Calculated properties

Within DFT-r2SCAN, Ag$_3$ZnF$_6$ [P2$_1$/c] is found to have a largest on-site spin moment (sphere-integrated) of 0.51 μB and a total energy of the lowest non-AM ordering minus that of the lowest AM ordering of -5.0 meV per magnetic atom.

Within r2SCAN with HSE06 band edges, Al incorporated on the Be sublattice ($\mathrm{Al_{Be}}$) in BeCN$_2$ [I$\bar{4}$2d] (μ$_i$ fixed by the host's decomposition phases) is found to have a ΔH$_f$ (E$_F$ = E$_{VBM}$ + E$_g$/2) of 1.59 eV.

Within DFT-r2SCAN, SnO(SeO$_3$) [Ima2] is found to have a mean Bader atomic volume of tin of 10.6 Å3, a mean Bader atomic volume of selenium of 15.2 Å3 and a mean Bader atomic volume of oxygen of 15.3 Å3.

La2Te4SeS [Amm2] was studied in r2SCAN+rVV10, where its u$_{rms}$(La) along a at 298 K equals 0.089 Å, its RMS atomic displacement (La, b axis, 298 K) equals 0.087 Å, its La c-axis RMS displacement at 298 K equals 0.094 Å, its u$_{rms}$(Te) along a at 298 K equals 0.093 Å, its RMS atomic displacement (Te, b axis, 298 K) equals 0.092 Å and its Te c-axis RMS displacement at 298 K equals 0.109 Å.

Within DFT-r2SCAN, cubic rubidium manganese hydride (Rb3MnH6) [Fm-3m, #225] is found to have a mean Bader atomic volume of rubidium of 27.6 Å3, a mean Bader atomic volume of manganese of 11.6 Å3 and a mean Bader atomic volume of hydrogen of 11.7 Å3.

Within vdW-DF2, Zr$_2$TaSi$_6$ [C222] is found to have a mean density of states in a window of roughly ±0.2 eV centred on E$_F$ of 0.318 states/eV per atom.

Within r2SCAN with HSE06 band edges, F incorporated on the O sublattice ($\mathrm{F_{O}}$) in Zn$_2$WO$_4$ [C2/c] (8f (0.15, 0.29, 0.68), growth conditions giving the lowest defect formation energy) (remark: further charges may be stable) is found to have a ΔH$_f$ (E$_F$ = E$_{VBM}$ + E$_g$/2) of 0.94 eV.

C16H10AuN6NaS6 [P21/c] was studied in DFT-HSE06, where its computed bandgap equals 2.17 eV.